Computed values

With DFT (r2SCAN), we obtain for Pm6TcO12 (R-3) an effective mass of electrons of 6.90 m_e.